First-principles data

VMn2 in I4/mmm by r²SCAN → total magnetic moment per formula unit 0.00 μB
RbCu4S4 in I4/m by r²SCAN → total magnetic moment per formula unit 0.00 μB
CrRu2Sn in R-3m by HSE → total magnetic moment per formula unit 0.00 μB
Cu2CrSe4 in P-42m by r2SCAN+rVV10 → total magnetic moment per formula unit 0.00 μB
CaV4S8 in Cm by r²SCAN → total magnetic moment per formula unit 6.00 μB
NbTiO4 in I-4m2 by r²SCAN → total magnetic moment per formula unit 0.74 μB
FeCl3 in Cm by r2SCAN+rVV10 → total magnetic moment per formula unit 0.00 μB
FePd2Rh in I-4m2 by HSE (remark: another spin order may be lower) → total magnetic moment per formula unit 5.18 μB
Rb2EuF4 in I4/mmm by r²SCAN → total magnetic moment per formula unit 6.94 μB
Ruddlesden–Popper Sr3V2O7 in I4/mmm by r²SCAN (remark: other calculations of this phase find no net moment) → total magnetic moment per formula unit 2.00 μB
Co3NiSiPb in P3m1 by GGA-PBE (remark: another spin order may be lower) → total magnetic moment per formula unit 2.40 μB
LaCo2Ga2 in Fmmm by r²SCAN → total magnetic moment per formula unit 0.00 μB
CaGe3O4 in P-62c by r²SCAN → total magnetic moment per formula unit 0.00 μB
BeGa2I4 in P21/c by r2SCAN+rVV10 → total magnetic moment per formula unit 0.00 μB
CaLaMn4As4 in P4/mmm by r²SCAN (remark: another spin order may be lower) → total magnetic moment per formula unit 15.73 μB
Cs2CaMnF6 in P4/mmm by r²SCAN → total magnetic moment per formula unit 0.00 μB
Al2Ti7O15 in C2/m by r²SCAN (remark: the magnetic order is undecided) → total magnetic moment per formula unit 3.23 μB
Mn2CSb in P63/mmc by LAK (remark: another spin order may be lower) → total magnetic moment per formula unit 5.50 μB
YAgS2 in R-3m by r²SCAN → total magnetic moment per formula unit 0.00 μB
RbAuO in I4/mmm by GGA-PBE → total magnetic moment per formula unit 0.00 μB
VPd5 in Cmmm by vdW-DF-cx (remark: other calculations of this phase find no net moment) → total magnetic moment per formula unit 0.92 μB
AgGaAl2 in R-3m by r²SCAN → total magnetic moment per formula unit 0.00 μB
Ca2HfN2 in P-3m1 by r2SCAN+rVV10 → total magnetic moment per formula unit 0.00 μB
CuTe in P-3m1 by r2SCAN+rVV10 → total magnetic moment per formula unit 0.00 μB